Computed values

crystal  space group  theory  result
ZrCr4P2  P42/mnm  r2SCAN  cell volume (14 atoms) 189.8 Å³
SiC  R-3m  PBE  cell volume (hexagonal axes) 511.7 Å³; number of atoms in the cell 48
CoPt4Cu3  P3m1  PET-OMat-S (machine-learned potential)  cell volume 111.0 Å³; number of formula units Z 1; volume per atom 13.87 Å³
Co4Ni5Cu  Cm  r2SCAN  cell volume (Z = 2) 213.9 Å³
Cu2O  Pn-3m  PET-MAD-S 1.6 (machine-learned potential)  cell volume (Z = 2) 76.31 Å³; volume per atom 12.72 Å³
Pt2NiAg3  C2/m  r2SCAN  cell volume (12 atoms) 183.4 Å³
Ho5Co2Bi  I4/mcm  r2SCAN+rVV10  cell volume (Z = 4) 761.9 Å³
InAl2P2As  I-4m2  PET-OMat-S+D3(BJ) (machine-learned potential)  cell volume (12 atoms) 272.5 Å³